Simulation summary

Q: What does PBE0 give for PbO-type iron monotelluride?
A: The volume of the unit cell is 120.9 Å³ and the number of atoms in the cell is 4.